## orthorhombic Na2HgS2 [Pbca], (010) facet
r2SCAN+rVV10 results
surface energy: 0.4 J/m^2